Calculations on ScY2B6 (space group Pbam) with DFT (r2SCAN) yield a distance to the convex hull of 93 meV atom⁻¹, a cohesion energy of 6.12 eV atom⁻¹, an electronic DOS g(E_F) of 0.35 per eV per atom, a Sommerfeld constant without mass enhancement of 7.47 mJ/(mol K²) and a ρ of 4.57 g/cm3.
Calculations on ZnPdTi (space group Ama2) with DFT (r2SCAN) yield a distance to the convex hull of 21 meV atom⁻¹, a cohesion energy of 3.92 eV atom⁻¹, an electronic DOS g(E_F) of 0.42 per eV per atom, a Sommerfeld constant without mass enhancement of 2.97 mJ/(mol K²) and a ρ of 8.18 g/cm3.
Calculations on Co2PdSe4 (space group Fd-3m) with DFT (r2SCAN) yield a distance to the convex hull of 8 meV atom⁻¹, a cohesion energy of 3.73 eV atom⁻¹, an electronic DOS g(E_F) of 0.45 per eV per atom, a Sommerfeld constant without mass enhancement of 7.49 mJ/(mol K²) and a ρ of 7.05 g/cm3.
Calculations on GaNi12Ge3 (space group P4/mmm) with DFT (r2SCAN) yield a distance to the convex hull of 0.0 meV atom⁻¹, a cohesion energy of 4.65 eV atom⁻¹, an electronic DOS g(E_F) of 0.55 per eV per atom, a Sommerfeld constant without mass enhancement of 20.6 mJ/(mol K²) and a ρ of 9.33 g/cm3.
With DFT (r2SCAN), we obtain for V8Cr2Mn (space group C2/m) a distance to the convex hull of 35 meV atom⁻¹, a cohesion energy of 4.33 eV atom⁻¹, an electronic DOS g(E_F) of 1.05 per eV per atom, a Sommerfeld constant without mass enhancement of 27.2 mJ/(mol K²) and a ρ of 6.77 g/cm3.
With DFT (r2SCAN), we obtain for TiTa5Nb4 (space group C2/m) a distance to the convex hull of 25 meV atom⁻¹, a cohesion energy of 7.00 eV atom⁻¹, an electronic DOS g(E_F) of 1.42 per eV per atom, a Sommerfeld constant without mass enhancement of 33.4 mJ/(mol K²), a ρ of 12.26 g/cm3 and a formation energy with SOC of 0.016 eV atom⁻¹.
With DFT (r2SCAN), we obtain for GaCuPd4As (space group P4/mmm) a distance to the convex hull of 33 meV atom⁻¹, a cohesion energy of 4.14 eV atom⁻¹, an electronic DOS g(E_F) of 0.39 per eV per atom, a Sommerfeld constant without mass enhancement of 6.37 mJ/(mol K²) and a ρ of 10 g/cm3.
With DFT (r2SCAN), we obtain for Mo3Sc2Si4 (space group Pnma) a distance to the convex hull of 0.0 meV atom⁻¹, a cohesion energy of 5.59 eV atom⁻¹, an electronic DOS g(E_F) of 0.26 per eV per atom, a Sommerfeld constant without mass enhancement of 5.49 mJ/(mol K²) and a ρ of 5.82 g/cm3.
Calculations on Al3Ni2Zr (space group P6/mmm) with DFT (r2SCAN) yield a distance to the convex hull of 56 meV atom⁻¹, a cohesion energy of 4.92 eV atom⁻¹, an electronic DOS g(E_F) of 0.39 per eV per atom, a Sommerfeld constant without mass enhancement of 5.46 mJ/(mol K²) and a ρ of 5.50 g/cm3.
Calculations on Al3RhZr3Ge2 (space group P-62m) with DFT (r2SCAN) yield a distance to the convex hull of 82 meV atom⁻¹, a cohesion energy of 5.36 eV atom⁻¹, an electronic DOS g(E_F) of 0.58 per eV per atom, a Sommerfeld constant without mass enhancement of 12.33 mJ/(mol K²) and a ρ of 6.44 g/cm3.
Calculations on GaCoNi2 (space group I4/mmm) with DFT (r2SCAN) yield a distance to the convex hull of 66 meV atom⁻¹, a cohesion energy of 4.40 eV atom⁻¹, an electronic DOS g(E_F) of 0.37 per eV per atom, a Sommerfeld constant without mass enhancement of 3.52 mJ/(mol K²) and a ρ of 9.11 g/cm3.
With DFT (r2SCAN), we obtain for NiHfAs (space group Pnma) a distance to the convex hull of 23 meV atom⁻¹, a cohesion energy of 5.47 eV atom⁻¹, an electronic DOS g(E_F) of 0.44 per eV per atom, a Sommerfeld constant without mass enhancement of 3.12 mJ/(mol K²), a ρ of 11.56 g/cm3 and a formation energy with SOC of -0.843 eV atom⁻¹.
With DFT (r2SCAN), we obtain for Ir3YGe2 (space group P6/mmm) a distance to the convex hull of 68 meV atom⁻¹, a cohesion energy of 6.22 eV atom⁻¹, an electronic DOS g(E_F) of 0.24 per eV per atom, a Sommerfeld constant without mass enhancement of 3.36 mJ/(mol K²), a ρ of 13.17 g/cm3 and a formation energy with SOC of -0.651 eV atom⁻¹.
Calculations on NiCo2Mo (space group I4/mmm) with DFT (r2SCAN) yield a distance to the convex hull of 119 meV atom⁻¹, a cohesion energy of 4.84 eV atom⁻¹, an electronic DOS g(E_F) of 0.53 per eV per atom, a Sommerfeld constant without mass enhancement of 5.00 mJ/(mol K²) and a ρ of 9.40 g/cm3.
With DFT (r2SCAN), we obtain for V2SnO6 (space group P-31m) a distance to the convex hull of 52 meV atom⁻¹, a cohesion energy of 5.62 eV atom⁻¹, an electronic DOS g(E_F) of 0.05 per eV per atom, a Sommerfeld constant without mass enhancement of 1.08 mJ/(mol K²), a ρ of 5.62 g/cm3 and a formation energy with SOC of -2.327 eV atom⁻¹.
Calculations on SnPdMg2 (space group P6_3/mmc) with DFT (r2SCAN) yield a distance to the convex hull of 33 meV atom⁻¹, a cohesion energy of 3.15 eV atom⁻¹, an electronic DOS g(E_F) of 0.21 per eV per atom, a Sommerfeld constant without mass enhancement of 2.00 mJ/(mol K²), a ρ of 5.77 g/cm3 and a formation energy with SOC of -0.450 eV atom⁻¹.